* BaCaAu₂Sn₂ (P3̄m1, no. 164): DFT (r2SCAN) N(E_F) with SOC 0.31 per eV per atom
* PdAu₁₅ (P6̄m2, no. 187): DFT (r2SCAN) N(E_F) with SOC 0.33 per eV per atom
* Sr₄Sb₃ (I4̄3d, no. 220): r2SCAN+rVV10 N(E_F) with SOC 0.61 per eV per atom
* HfBe₁₃ (Fm3̄c, no. 226): DFT (r2SCAN) N(E_F) with SOC 0.18 per eV per atom, atomisation energy per atom including spin-orbit effects 4.14 eV atom⁻¹
* Tl₃PaSb₃S₈ (R3̄m, no. 166): r2SCAN+rVV10 N(E_F) with SOC 0.24 per eV per atom
* TaMo₂Te₆ (C2/m, no. 12): r2SCAN+rVV10 N(E_F) with SOC 0.20 per eV per atom
* SrPtAl (Pbcm): DFT (r2SCAN) N(E_F) with SOC 0.41 per eV per atom
* YCoSb₂ (P4/nmm, no. 129): DFT (r2SCAN) N(E_F) with SOC 0.37 per eV per atom
* CaPb₃ (Pm3̄m, no. 221): DFT (r2SCAN) N(E_F) with SOC 0.28 per eV per atom
* PtCu₂Au₆ (C2/m, no. 12): DFT (r2SCAN) N(E_F) with SOC 0.33 per eV per atom
* La₂Ta₃Si₄ (P2₁/c, no. 14): DFT (r2SCAN) N(E_F) with SOC 0.47 per eV per atom, atomisation energy per atom including spin-orbit effects 6.06 eV atom⁻¹
* NiPdTe₂ (P1̄, no. 2): DFT (r2SCAN) N(E_F) with SOC 0.48 per eV per atom
* CoNi5Pt2 (C2/m): DFT (r2SCAN) N(E_F) with SOC 1.02 per eV per atom, atomisation energy per atom including spin-orbit effects 4.79 eV atom⁻¹
* La₄Pt₃Cu (Pm, no. 6): DFT (r2SCAN) N(E_F) with SOC 0.78 per eV per atom, atomisation energy per atom including spin-orbit effects 5.32 eV atom⁻¹
* Ca₂AuSn (P4/mmm, no. 123): DFT (r2SCAN) N(E_F) with SOC 0.39 per eV per atom
* MnCu₅Au₄ (C2/m, no. 12): DFT (r2SCAN) N(E_F) with SOC 0.29 per eV per atom
* Cr3Pt12Al (P4/mmm): DFT (r2SCAN) N(E_F) with SOC 1.15 per eV per atom, atomisation energy per atom including spin-orbit effects 5.15 eV atom⁻¹
* TaMn2Pd8 (C2/m): DFT (r2SCAN) N(E_F) with SOC 0.49 per eV per atom
* NaRhTeO₆ (P3̄1c, no. 163): DFT (r2SCAN) N(E_F) with SOC 0.20 per eV per atom
* La₈RhPt₅ (I4̄, no. 82): DFT (r2SCAN) N(E_F) with SOC 0.98 per eV per atom, atomisation energy per atom including spin-orbit effects 5.45 eV atom⁻¹
* Pd₂Au₅Ga (Pbam, no. 55): DFT (r2SCAN) N(E_F) with SOC 0.27 per eV per atom
* TiVIr₆ (P4/mmm, no. 123): DFT (r2SCAN) N(E_F) with SOC 0.50 per eV per atom, atomisation energy per atom including spin-orbit effects 6.62 eV atom⁻¹
* CaBi₂O₅ (Cmcm, no. 63): DFT (r2SCAN) N(E_F) with SOC 0.26 per eV per atom
* HfRhAl (P6̄2m, no. 189): DFT (r2SCAN) N(E_F) with SOC 0.51 per eV per atom, atomisation energy per atom including spin-orbit effects 5.86 eV atom⁻¹
* Y₃MgIr₈ (R3m, no. 160): DFT (r2SCAN) N(E_F) with SOC 0.81 per eV per atom, atomisation energy per atom including spin-orbit effects 6.16 eV atom⁻¹
* Cr₂Pt₉Zn (P4/mmm, no. 123): DFT (r2SCAN) N(E_F) with SOC 0.98 per eV per atom, atomisation energy per atom including spin-orbit effects 4.90 eV atom⁻¹
* Cs₂LaNp₃O₁₂ (R3̄m, no. 166): DFT (r2SCAN) N(E_F) with SOC 0.79 per eV per atom
* HfPdZn (Cmcm, no. 63): DFT (r2SCAN) N(E_F) with SOC 0.45 per eV per atom
* TaPd₆Zn (P4/mmm, no. 123): DFT (r2SCAN) N(E_F) with SOC 0.35 per eV per atom
* BiCu3S4 (I-42m): DFT (r2SCAN) N(E_F) with SOC 0.56 per eV per atom
* Sr₈AgSn₂ (C2/m, no. 12): DFT (r2SCAN) N(E_F) with SOC 0.36 per eV per atom
* MgIrGe (Pnma, no. 62): DFT (r2SCAN) N(E_F) with SOC 0.37 per eV per atom